{"compound": "ScRh2Bi", "space_group": "Fm-3m, No. 225", "method": "r²SCAN", "unscreened plasma energy of free electrons [eV]": 4.17, "lowest plasmon [eV]": 13.42, "sunlight absorbed by an opaque piece [%]": 50, "daylight through a 10 nm film [%]": 27, "mean interband ε2 from 800 to 2500 nm": 16}
{"compound": "CaCuP", "space_group": "P6_3/mmc, No. 194", "system": "Cu vacancy", "method": "r2SCAN with HSE06 band edges", "transition level above valence band (0/-1) [eV]": 0.01, "transition level below conduction band (0/-1) [eV]": 0.40}
{"compound": "Ba2HfF8", "space_group": "Pnma, No. 62", "method": "r²SCAN", "electron effective mass [electron masses]": 9.40}
{"compound": "alpha-PbO2-type GeO2", "space_group": "Pbcn, No. 60", "system": "Li at an interstitial site, at the chemical potential limit most favorable to the defect", "method": "r2SCAN with HSE06 band edges", "formation energy with Fermi level at valence band top (charge 0) [eV]": 2.21}
{"compound": "C18H48Si4Sn", "space_group": "R3, No. 146", "method": "r2SCAN+rVV10", "elastic constant (C15) [GPa]": 0.7}
{"compound": "Fe2BiNbO6", "space_group": "R3", "method": "TASK", "largest spin moment on one atom [μB]": 3.798}
{"compound": "ZnInAlTe3Se", "space_group": "P1", "system": "holes", "method": "HSE06 with spin–orbit coupling", "Seebeck coefficient at 300 K (doping 1e+18 per cm³) [μV/K]": 396, "Seebeck coefficient at 300 K (doping 1e+19 per cm³) [μV/K]": 210, "Seebeck coefficient at 300 K (doping 1e+20 per cm³) [μV/K]": 91, "Seebeck coefficient at 300 K (doping 1e+21 per cm³) [μV/K]": 52}
{"compound": "SrPd2Au", "space_group": "R-3m, No. 166", "method": "r²SCAN", "computed band gap with spin-orbit coupling [eV]": 0.00}
{"compound": "Zn2InAl2", "space_group": "I4/mmm, No. 139", "method": "r²SCAN", "states at the Fermi level per eV per atom of its element (Zn 3d)": 0.009, "states at the Fermi level per eV per atom of its element (In 5s)": 0.11, "states at the Fermi level per eV per atom of its element (In 5p)": 0.21, "states at the Fermi level per eV per atom of its element (Al 3p)": 0.25}
{"compound": "LaZn2PN4", "space_group": "I-42m, No. 121", "method": "r²SCAN", "quadrupole coupling size (N) [MHz]": 1.95, "highest NQR line (N) [MHz]": 1.61}
{"compound": "K2Cd2OSe2", "space_group": "C2/m", "system": "-3% biaxial strain in the (010) plane", "method": "HSE06", "longest distance from O to its first shell of neighbours [Å]": 2.091, "strain normal to the (010) plane [%]": 1.626}
{"compound": "Nb2MoTe4Se2", "space_group": "R3m, No. 160", "method": "HSE06", "sizes of the largest moments within atomic spheres (Nb) [μB]": 0.65}